First-principles data

Task: estimate the r2SCAN+rVV10 result for TaNiTe2 [P21/c].
Answer: states at the Fermi level 0.40 per eV per atom

Task: estimate the DFT-LDA result for VOBr [Pmmn].
Answer: density of states within about 0.4 eV of the Fermi level 0.809 states/eV per atom, spin polarisation near the Fermi level 99.90 % and largest spin moment on one atom 2.119 μB